First-principles data

* TiWB4 [Immm]: r²SCAN G 227 GPa, Young's modulus (Y) 545 GPa, ν 0.20, ρ 8.89 g/cm3, bulk modulus under hydrostatic loading 304 GPa, elastic anisotropy index Aᵁ 0.19
* monoclinic Sc₄Pd₃Au₂ [C2/m, #12]: r²SCAN ε2^inter(0.5 eV) 95, ε2^inter(0.75 eV) 48, ε2^inter(1 eV) 25, ε2^inter(1.25 eV) 17, ε2^inter(1.5 eV) 15, ε2^inter(2 eV) 9.2
* triclinic C₂₆H₂₈O₂S₄ [P1̄, #2]: r2SCAN+rVV10 C44 5.5 GPa, C55 15.4 GPa, C66 7.9 GPa, C14 -2.9 GPa, C15 -9.1 GPa, C16 3.1 GPa
* rhombohedral La₆RuPt₂Pd [R3, #146]: TM average DOS within approximately ±0.4 eV of the Fermi level 0.845 states/eV per atom
* orthorhombic RbKNaTiOF₅ [Imm2, #44]: WC (remark: doubtful: it includes the strain energy of another functional's geometry) enthalpy of formation -3.04 eV/atom
* orthorhombic Cr₂Ni [Fmmm, #69], with the lattice vectors of Nb₂Ni: r²SCAN lowest Γ-point phonon frequency excluding acoustic modes (imaginary reported as negative) -133.4 cm^-1
* Sr2Cu3O5 [Cmmm]: r²SCAN enthalpy of formation -1.70 eV/atom
* ZrAu2Al2 [P4/nmm]: r²SCAN reflectance (λ = 450 nm) 46 %, reflectance (λ = 550 nm) 48 %, reflectance (λ = 633 nm) 47 %, reflectance (λ = 650 nm) 48 %